Crystal; Method; Remark; ΔE_c (WSeTe relative to PtTeSe) [eV]
vertical WSeTe/PtTeSe heterostructure of monolayers; r2SCAN+rVV10 with HSE06 band edges; unreliable, as it has next to no gap; 1.13